First-principles data

Mo2Ba3O8 in C2/c was studied in r2SCAN+U (remark: the magnetic order is undecided), where its magnetic moment equals 2.00 μB/formula unit. Pa2Ru5B4 in Fmmm was studied in r²SCAN, where its magnetic moment equals 0.00 μB/formula unit. GaNi6Ge2Sb in P3m1 was studied in r²SCAN, where its magnetic moment equals 0.00 μB/formula unit. Within r2SCAN+rVV10, ZnEuCsS3 in Cmcm is found to have a magnetic moment of 6.0 μB/formula unit.